Calculated properties

* crystalline Tc<sub>3</sub>Re on a HfSiO<sub>4</sub> substrate, with 7 interfacial O atoms per nm²: r2SCAN (remark: a learned potential made the glass; this method failed its lab check) gate electrode EWF 5.416 eV
* largely disordered CaZr on a HfO<sub>2</sub> substrate, with 2 interfacial O atoms per nm²: r2SCAN (remark: a learned potential made the glass; this method failed its lab check) gate electrode EWF 3.255 eV
* crystalline Nb<sub>3</sub>WC<sub>4</sub> on a ZrO<sub>2</sub> substrate, with 4.5 interfacial O atoms per nm²: r2SCAN (remark: a learned potential made the glass; this method failed its lab check) gate electrode EWF 4.036 eV
* largely disordered MgY on an Al<sub>2</sub>O<sub>3</sub> substrate, with 4.5 interfacial O atoms per nm²: r2SCAN (remark: a learned potential made the glass; this method failed its lab check) gate electrode EWF 3.138 eV